Calculated properties

## MoSrAsO6 (P312)
r2SCAN+U results
calculated lowest direct bandgap: 1.81 eV

## LaAs2P3 (P2_1/m)
HSE06 results
calculated lowest direct bandgap: 0.78 eV
calculated band gap including spin-orbit coupling: 0.09 eV
calculated direct band gap with SOC: 0.78 eV

## C24H28F10N2O6 (P-1)
HSE06 results
calculated lowest direct bandgap: 4.53 eV
calculated band gap including spin-orbit coupling: 4.48 eV

## GeTaN3 (Cc)
r2SCAN results
calculated lowest direct bandgap: 2.87 eV

## magnesium gallium sulfide (C2/c)
HSE06 results
calculated lowest direct bandgap: 3.22 eV
calculated band gap including spin-orbit coupling: 3.22 eV

## Ni2FePaO6 (R3)
HSE06 results
calculated lowest direct bandgap: 3.54 eV
calculated band gap including spin-orbit coupling: 3.36 eV

## PdCoO3 (R-3)
HSE06 results
calculated lowest direct bandgap: 2.28 eV

## ScNb3O6 (P6322)
r2SCANh results
calculated lowest direct bandgap: 1.91 eV
calculated band gap including spin-orbit coupling: 1.86 eV
D_calc: 5.91 g cm⁻³
formation energy ΔEcp relative to the most competing phases: -44 meV atom⁻¹